Computed values

* KAl(SO4)2 (P-3m1), (0001) surface: r²SCAN (remark: may be polar) surface energy per unit area 1.15 J/m²
* hexagonal GaS, S-site Br: HSE E(+/0) - E_VBM 1.72 eV, E_CBM - E(+/0) 0.68 eV, E(0/-) - E_VBM 1.98 eV, E_CBM - E(0/-) 0.42 eV
* CeYBiO₂ (I4mm): r²SCAN net spin moment 0.15 μB/atom
* CrP (Cmcm): GGA-PBEsol mean density of states in a window of roughly ±0.2 eV centred on E_F 0.960 states/eV per atom, mean magnitude of the group velocity on the Fermi surface 2.465 10⁵ m/s